Ni3IrZn in P21/c, 193Ir Mössbauer spectrum | r2SCAN meta-GGA | isomer shift against Ir metal (Ir): 0.77 mm/s
ZnBiSb in P41212, temperature: 600, bands: hse06, carriers: electrons, doping: 19 | r²SCAN's bands fitted to HSE06's (with spin-orbit coupling) | band gap of the bands used, in HSE06 with spin-orbit coupling: 0.89 eV
omeiite (OsAs2), p-type transport | r²SCAN + spin-orbit coupling (remark: The undoped crystal's own electrons and holes change the coefficient by 10 μV/K or more up to 10¹⁸ per cm³ at 600 K and up to 10¹⁹ at 900 K, and the second set's often at heavier doping and lower temperature too. Those values, of which some even have their sign reversed, hang on the gap, and on giving electrons and holes the same relaxation time. r2SCAN usually makes a gap too narrow. HSE06 gives these bands a gap of 1.20 eV) | Seebeck coefficient at 900 K (doping 1e+18 per cm³): -142 μV/K | Seebeck coefficient at 900 K (doping 1e+19 per cm³): 291 μV/K | Seebeck coefficient at 900 K (doping 1e+20 per cm³): 373 μV/K | Seebeck coefficient at 900 K (doping 1e+21 per cm³): 189 μV/K
Cs2O2 in Immm, interstitial H | r²SCAN+rVV10 with HSE06 band edges (remark: further charges may be stable) | unpaired electrons (charge 0): 1 | unpaired electrons (charge -1): 0.00